First-principles data

Compound; Symmetry; Functional; Result
CuZrSbO₅; P1, triclinic; r2SCAN+rVV10; unit cell volume (Z = 4) 389.8 Å³
C₂₄H₁₅F₆O₈SbS₈; P1̄, triclinic; r2SCAN+D3(BJ); "unit cell volume 716.8 Å³; number of atoms in the cell 62"
indium rhodium titanium oxide (InRhTiO₅); P2₁/c, monoclinic; DFT (r2SCAN); "unit cell volume 718.7 Å³; number of formula units Z 8"
rhombohedral bismuth; R3̄m, rhombohedral; DFT (PBEsol); "unit cell volume (hexagonal axes, 6 atoms) 206.5 Å³; volume per atom 34.41 Å³"
radium tin oxide (RaSnO₃); Pm3̄m, cubic; PET-MAD-S 1.6 (machine-learned potential); "unit cell volume 74.76 Å³; number of atoms in the cell 5; volume per atom 14.95 Å³"
NbMo₃Co₃ intermetallic; P6̄m2, hexagonal; PET-OMat-S (machine-learned potential); "unit cell volume 95.56 Å³; number of atoms in the cell 7"
zirconium gallium selenide (ZrGaSe); P4/nmm, tetragonal; SCAN; "unit cell volume 115.1 Å³; number of atoms in the cell 6; volume per atom 19.19 Å³"
aluminum bismuth sulfide (AlBiS₂); P2/c, monoclinic; PET-OMAD-S (machine-learned potential); "unit cell volume 172.4 Å³; number of formula units Z 2"
YCrO₂S; Imma, orthorhombic; DFT (r2SCAN); unit cell volume (Z = 4) 276.0 Å³
TiTaGe2; Pmmm; BLYP; "unit cell volume 70.67 Å³; number of atoms in the cell 4"
sodium indate; P6₃/mmc, hexagonal; r2SCAN+rVV10+SOC; unit cell volume (8 atoms) 99.05 Å³
Nb₂VZn intermetallic; P4/mmm, tetragonal; DFT (r2SCAN); unit cell volume (4 atoms) 63.35 Å³
Ti₃CN₂; P3̄m1, trigonal; GFN1-xTB (tight binding); unit cell volume (6 atoms) 56.57 Å³
magnesium zinc cadmium telluride (Mg₂ZnCdTe₄); Pm, monoclinic; PET-OMat-S (machine-learned potential); "unit cell volume 269.6 Å³; number of formula units Z 1"
GdNbO4; P2/c; DFT (PBEsol); unit cell volume (Z = 2) 148.5 Å³
zirconium iridium carbide (Zr₃Ir₂C₂); R3̄m, rhombohedral; DFT (r2SCAN); unit cell volume (hexagonal axes, Z = 3) 315.8 Å³